Calculated properties

According to r2SCAN+rVV10, tetragonal CaCe(AsO4)2 (#119) has a volume of the conventional unit cell (Z = 2) of 321.4 Å³.